DFT results

| crystal | space group | theory | remark | result |
|---|---|---|---|---|
| Nb5Tc4Ir | P4/mmm | r2SCAN meta-GGA | - | density 10.84 g/cc; formation energy with respect to competing phases 59 meV atom⁻¹; E_coh per atom 6.83 eV per atom; D(EF) 0.58 per eV per atom |
| YScHfSe5 | P3m1 | r²SCAN+rVV10 | - | density 5.64 g/cc; formation energy with respect to competing phases 81 meV atom⁻¹; E_coh per atom 5.40 eV per atom |
| a-In5Se55Te40 | - | r²SCAN+rVV10 | a learned potential made the glass | density 5.098 g/cc; Young's modulus 16.919 GPa; average coordination number 2.300; bond length averaged over all bonds 2.610 angstrom; formation energy relative to the pure elements 0.028 eV per atom |
| AgCuSF6 | P1 | r²SCAN+rVV10 | - | density 4.44 g/cc; formation energy with respect to competing phases 41 meV atom⁻¹; E_coh per atom 3.36 eV per atom |